Calculated properties

Task: estimate the r²SCAN+rVV10 result for SrBi3 [Pm-3m].
Answer: electrons per atom (filled shells, Bi 6s) 1.9, band centre from the Fermi level (filled shells, Bi 6s) -10.81 eV, electrons per atom (filled shells, Bi 6p) 3.5 and band centre from the Fermi level (filled shells, Bi 6p) -2.50 eV

Task: estimate the r²SCAN + SOC result for Cs3Ca2CdCl9 [P-3m1].
Answer: valence spin splitting 0.00 meV, valence spin splitting coefficient α 0.00 eV Å, conduction spin splitting 0.00 meV and conduction spin splitting coefficient α 0.00 eV Å

Q: What does r2SCAN meta-GGA give for Sr4MgRu3O12 [Im-3m]?
A: The largest spin moment within a sphere is 1.35 μB.

Task: estimate the r2SCAN meta-GGA result for Ti3AuC [P2_1/m].
Answer: states at Fermi level with spin-orbit coupling 0.60 per eV per atom

Task: estimate the HSE06 hybrid DFT result for Sc4AsSb2Bi [P2/m] ((001) biaxial strain, ε = -2.4%).
Answer: volume 24 Å³ per atom

Q: What does HSE12 give for a neutral Ir-on-Si antisite (IrSi) in IrPdSi [F-43m] (supercell of 48 atoms)?
A: The density of states within about 0.4 eV of the Fermi level is 0.303 states/eV per atom.

Q: What does r²SCAN+D4 give for WMoS4 [Pmma]?
A: The shear modulus is 39 GPa and the Young's modulus is 96 GPa.

Q: What does HSE06 hybrid DFT give for the (110) face of TaRuSb [F-43m] (TaRuSb termination above TaRuSb, from the bulk band edges)?
A: The surface ionization energy is 4.6 eV.